Q: What does hybrid DFT (HSE06) give for Mg<sub>3</sub>Cd<sub>2</sub>O<sub>5</sub> (I4/mmm, No. 139) (using the Mg<sub>3</sub>Zn<sub>2</sub>O<sub>5</sub> cell parameters)?
A: The theoretical band gap is 2.6 eV.

Q: What does r2SCAN+rVV10 give for KErTe2 (R-3m)?
A: The electron density of states mass is 1.4 m_e, the effective density of conduction states at 300 K is 4e+19 per cm³, the distance to the next conduction band is 1.91 eV, the hole mass is 0.50 m_e, the hole density of states mass is 1.0 m_e and the effective density of valence states at 300 K is 2.5e+19 per cm³.

Task: estimate the DFT (r2SCAN) result for K5Pb24 (I-43m).
Answer: mean Bader basin volume (K) 22.8 Å³ and mean Bader basin volume (Pb) 35.5 Å³

Task: estimate the PET-OMat-S (machine-learned potential) result for Zn2SiSe4 (Fd-3m).
Answer: bulk modulus 61 GPa

Q: What does DFT (r2SCAN) give for YCoH<sub>4</sub> (Cmcm, No. 63)?
A: The Curie Weiss temperature is -820 K.

Q: What does DFT (r2SCAN) give for Ba3LaTa2O9 (P-3m1)?
A: The unscreened plasma energy of free electrons is 2.61 eV, the least unscreened plasma energy over polarisations is 2.46 eV, the lowest plasmon is 1.21 eV, the width of clear window above plasmon is 0.00 eV, the sunlight absorbed by an opaque piece is 79 % and the daylight through a 10 nm film is 96 %.

Q: What does r2SCAN+rVV10 shifted to the HSE06 gap give for BaSiS<sub>3</sub> (C2/c, No. 15)?
A: The refractive index at 589 nm (along a) is 2.09, the refractive index at 589 nm (along b) is 2.09 and the refractive index at 589 nm (perpendicular to the ab plane) is 2.18.

Q: What does r2SCAN+rVV10 with HSE06 band edges give for Fd-3m La2Zr2O7(110) on R-3c PrAlO3(10-14) (remark: 4f levels left out)?
A: The valence offset (film less substrate) is 0.53 eV and the conduction offset (film less substrate) is 0.64 eV.

Q: What does DFT (r2SCAN) give for Au<sub>5</sub>Zn<sub>2</sub>Ga<sub>2</sub> (C2/m, No. 12)?
A: The permittivity at 633 nm (ε1) is -14 and the permittivity at 633 nm (ε2) is 19.

Q: What does DFT (r2SCAN) give for a neutral Mg vacancy defect in Ba<sub>4</sub>MgAg<sub>3</sub> (Pmm2, No. 25)?
A: The change of the net moment by a vacancy is 0.38 μB.

Q: What does PET-OMat-S (machine-learned potential) give for TaPt14Cu (P4/mmm)?
A: The shear modulus (Hill average) is 69.37 GPa, the Young's modulus (Hill average) is 189.8 GPa, the elastic constant C11 is 346.4 GPa, the elastic constant C12 is 160.3 GPa, the elastic constant C13 is 209.0 GPa and the elastic constant C33 is 304.6 GPa.

Q: What does r2SCAN+rVV10 give for Sr<sub>3</sub>Al<sub>2</sub>As<sub>4</sub> (C2/c, No. 15)?
A: The volume is 27 Å³ per atom.